DFT results

Within r2SCAN, rhombohedral Ta6Zn7 [R-3m] is found to have a magnetic moment of 0.00 μB per formula unit.

orthorhombic SrCa3 [Pmm2] was studied in r2SCAN, where its magnetic moment equals 0.1 μB per formula unit.

orthorhombic YNi2Au3 [Pca21] was studied in r2SCAN, where its magnetic moment equals 0.00 μB per formula unit.

Within LDA, orthorhombic K2FeSe2 [Ibam] (remark: other calculations of this phase find no net moment) is found to have a magnetic moment of 4.00 μB per formula unit.

Within r2SCAN+rVV10, Sc2O2S [P63/mmc] is found to have a magnetic moment of 0.00 μB per formula unit.

tetragonal CaTm2Ge4O12 [P4/nbm] was studied in HSE06 (remark: 4f moments left out), where its magnetic moment equals 0.00 μB per formula unit.

Li4CoFeS4 [P1] was studied in r2SCAN, where its magnetic moment equals 1.0 μB per formula unit.

monoclinic SrTaN2 [P21/m] was studied in r2SCAN, where its magnetic moment equals 0.00 μB per formula unit.

Within HSE06, cubic PuGa [Pm-3m] (remark: another spin order may be lower) is found to have a magnetic moment of 5.43 μB per formula unit.

Within r2SCAN, CaAu2O4 [I41/a] is found to have a magnetic moment of 0.00 μB per formula unit.

Within r2SCAN+rVV10, orthorhombic HClO [Cmc21] is found to have a magnetic moment of 0.00 μB per formula unit.

Within r2SCAN, tetragonal LaZn3Si [I4mm] is found to have a magnetic moment of 0.00 μB per formula unit.